{"formula": "KNbN2", "sg": "R-3m", "case": "temperature: 600, bands: hse06, doping: 21", "xc": "Boltzmann transport at a constant relaxation time (r2SCAN's bands fitted to HSE06's, with spin-orbit coupling)", "Seebeck coefficient at 600 K and an electron concentration of 10²¹ cm⁻³ in the constant relaxation time approximation [uV/K]": -87, "conductivity mass for n-type doping of 10²¹ cm⁻³ at 600 K [m₀]": 0.74, "n-type Fermi surface complexity factor Nv*K* (10²¹ cm⁻³, 600 K)": 3.0, "maximum n-type power factor at 600 K (τ = 10 fs) [μW/(cm K²)]": 30.5, "maximum n-type power factor along the best axis at 600 K (τ = 10 fs) [μW/(cm K²)]": 34.8, "peak σS² along the most favorable axis relative to σS² along the least favorable axis at equal n-type doping (600 K)": 1.6}
{"formula": "H4 Pd1 Sr2", "sg": "Pnma, No. 62", "case": "temperature: 600, bands: hse06, doping: 21", "xc": "Boltzmann transport at a constant relaxation time (r2SCAN's bands fitted to HSE06's, with spin-orbit coupling)", "Seebeck coefficient at 600 K and an electron concentration of 10²¹ cm⁻³ in the constant relaxation time approximation [uV/K]": -77, "conductivity mass for n-type doping of 10²¹ cm⁻³ at 600 K [m₀]": 0.89, "n-type Fermi surface complexity factor Nv*K* (10²¹ cm⁻³, 600 K)": 1.9, "maximum n-type power factor at 600 K (τ = 10 fs) [μW/(cm K²)]": 26.4, "maximum n-type power factor along the best axis at 600 K (τ = 10 fs) [μW/(cm K²)]": 40.6, "peak σS² along the most favorable axis relative to σS² along the least favorable axis at equal n-type doping (600 K)": 6.4}
{"formula": "Cu1 Li3 Se4 Ti1", "sg": "P4̄2m, No. 111", "case": "temperature: 600, doping: 21", "xc": "a constant relaxation time in r2SCAN with spin-orbit coupling", "Seebeck coefficient at 600 K and an electron concentration of 10²¹ cm⁻³ in the constant relaxation time approximation [uV/K]": -124, "p-type Seebeck coefficient S (CRTA, p = 10²¹ cm⁻³, T = 600 K) [uV/K]": 133}
{"formula": "Rb2CaH4", "sg": "I4/mmm", "case": "temperature: 600, bands: hse06, doping: 21", "xc": "Boltzmann transport at a constant relaxation time (r2SCAN's bands fitted to HSE06's, with spin-orbit coupling)", "Seebeck coefficient at 600 K and an electron concentration of 10²¹ cm⁻³ in the constant relaxation time approximation [uV/K]": -91, "conductivity mass for n-type doping of 10²¹ cm⁻³ at 600 K [m₀]": 0.84, "n-type Fermi surface complexity factor Nv*K* (10²¹ cm⁻³, 600 K)": 2.6, "maximum n-type power factor at 600 K (τ = 10 fs) [μW/(cm K²)]": 33.6, "maximum n-type power factor along the best axis at 600 K (τ = 10 fs) [μW/(cm K²)]": 49.6, "peak σS² along the most favorable axis relative to σS² along the least favorable axis at equal n-type doping (600 K)": 32.7}